DFT results

[r²SCAN+U] AgLa7Mn8O24 (space group Pm-3m) (remark: has imaginary modes): most imaginary phonon frequency = -164 cm-1
[r2SCAN] B2Ir2LaN (space group I4/mmm): resistivity times mean free path along worst axis = 26.5 ×10⁻¹⁶ Ω m²
[r²SCAN+SOC] S2SnSr (space group Cm) (remark: The undoped crystal's own electrons and holes change the coefficient by 10 μV/K or more up to 10¹⁸ per cm³ at 900 K, and the second set's often at heavier doping and lower temperature too. Those values hang on the gap, and on giving electrons and holes the same relaxation time. r2SCAN usually makes a gap too narrow. HSE06 gives these bands a gap of 0.82 eV): undoped conductivity over relaxation time (third, 300 K) = 3.7e-06 ×10¹⁸ per Ω m s, undoped conductivity over relaxation time (third, 600 K) = 0.0046 ×10¹⁸ per Ω m s, undoped conductivity over relaxation time (third, 900 K) = 0.062 ×10¹⁸ per Ω m s
[HSE06] AgP2Rb5 (space group P63/mmc): calculated least direct gap = 1.00 eV, calculated band gap with spin-orbit coupling = 0.80 eV
[r²SCAN+SOC] NaCuZrS3 (space group Cmcm) (remark: The undoped crystal's own electrons and holes change the coefficient by 10 μV/K or more up to 10¹⁸ per cm³ at 600 K and up to 10¹⁹ at 900 K, and the second set's often at heavier doping and lower temperature too. Those values hang on the gap, and on giving electrons and holes the same relaxation time. r2SCAN usually makes a gap too narrow. HSE06 gives these bands a gap of 1.40 eV): undoped Seebeck coefficient with scattering by density of states (600 K) = 295 μV/K, undoped Seebeck coefficient with scattering by density of states (900 K) = 193 μV/K
[r²SCAN+rVV10] Br2Ce2P (space group P-3m1): formation energy = -2.0 eV/atom
[r2SCAN] largely disordered CuY/a-HfSiO4 gate stack, interfacial oxygen 4.5 nm⁻² (remark: a learned potential made the glass; this method failed its lab check): effective work function = 3.879 eV
[DD-RSH-CAM] KTbS2 (space group R-3m), S vacancy (remark: further charges may be stable; 4f levels left out): transition level above valence band (+2/+1) = 2.53 eV, transition level below conduction band (+2/+1) = 1.42 eV, transition level above valence band (+1/0) = 3.37 eV, transition level below conduction band (+1/0) = 0.58 eV
[r²SCAN+rVV10] C17H16BrNO (space group P21): electron mass (at 7° from a) = 3.0 m_e, electron mass (along b) = 3.1 m_e, electron mass (at 7° from the normal to the ab plane) = 12 m_e
[r²SCAN+rVV10] glassy Ge–Se–S (22 at.% Ge, 13 at.% Se and 65 at.% S) (remark: a learned potential made the glass; this method failed its lab check; its conductivities tend to be low): Allen-Feldman thermal conductivity (100 K) = 0.131 W/(m K), Allen-Feldman thermal conductivity (150 K) = 0.143 W/(m K), Allen-Feldman thermal conductivity (200 K) = 0.150 W/(m K), Allen-Feldman thermal conductivity (250 K) = 0.154 W/(m K), Allen-Feldman thermal conductivity (400 K) = 0.158 W/(m K), Allen-Feldman thermal conductivity (500 K) = 0.160 W/(m K)
[r²SCAN+rVV10 with HSE06 band edges] I-4 Cu2ZnSnS4(100) on P-31m SrSb2O6(10-12): valence offset (film less substrate) = 2.82 eV, conduction offset (film less substrate) = -0.71 eV
[r2SCAN] Al2BaMgZn4 (space group R-3m): plasma frequency = 5.16 eV, rms Fermi velocity = 7.92 ×10⁵ m/s, resistivity times mean free path = 15.6 ×10⁻¹⁶ Ω m², lowest plasma frequency = 3.21 eV, highest plasma frequency = 5.90 eV, resistivity times mean free path along best axis = 12.3 ×10⁻¹⁶ Ω m²
[HSE06] ZnWO4 (space group P21/c): calculated band gap = 2.0 eV
[r2SCAN] ZrS2 (zirconium disulfide) (space group P21/m): formation energy = -1.8 eV/atom; vs measured: ZrS2 (P-3m1): formation enthalpy -135.3 kcal/mol (298 K)
[r2SCAN] PdScSn (space group P-62c): mean Bader basin volume (Sc) = 11.6 Å³, mean Bader basin volume (Pd) = 23.1 Å³, mean Bader basin volume (Sn) = 23.5 Å³
[r²SCAN+rVV10 with HSE06 band edges] AgBaSb (space group P63/mmc), Ba-site vacancy: transition level above valence band (0/-1) = 0.01 eV, transition level below conduction band (0/-1) = 0.50 eV, transition level above valence band (-1/-2) = 0.02 eV, transition level below conduction band (-1/-2) = 0.48 eV
[r2SCAN] Pd3RhTe2 (space group Ibam): plasma frequency = 3.83 eV, rms Fermi velocity = 3.94 ×10⁵ m/s, resistivity times mean free path = 14.5 ×10⁻¹⁶ Ω m², lowest plasma frequency = 3.18 eV, highest plasma frequency = 4.30 eV, resistivity times mean free path along best axis = 12.1 ×10⁻¹⁶ Ω m²
[r2SCAN] KNdO8S2 (space group P21/c): field gradient Vzz (K) = -0.91 ×10²¹ V/m², field gradient's asymmetry (K) = 0.89, quadrupole coupling size (K) = 1.33 MHz, highest NQR line (K) = 0.748 MHz
[r2SCAN] BaN4TiY2 (space group Cmcm): shear modulus = 72.0 GPa, Young's modulus = 183 GPa, Poisson ratio = 0.27, density = 5.45 g/cm³, hydrostatic bulk modulus = 131 GPa, universal anisotropy index = 0.35
[r2SCAN] Mg4PtSi2 (space group R-3m): states at Fermi level with spin-orbit coupling = 0.38 per eV per atom, cohesive energy with spin-orbit coupling = 3.39 eV/atom
[PBEsol] Al2BaO8Sn2 (space group P-3): shear modulus (Hill average) = 21.66 GPa, Young's modulus (Hill average) = 59.28 GPa, elastic constant C11 = 115.1 GPa, elastic constant C12 = 67.51 GPa, elastic constant C13 = 53.18 GPa
[r²SCAN+rVV10] PtAu (space group R-3m): volume = 16 Å³/atom
[optPBE-vdW] InN6Sc5 (space group P2/m): formation energy = -1.7 eV/atom
[r2SCAN] Cu2Cd0.5Mn0.5SiSe4 (space group Pmn21), statistically disordered mixed crystal: volume = 22 Å³/atom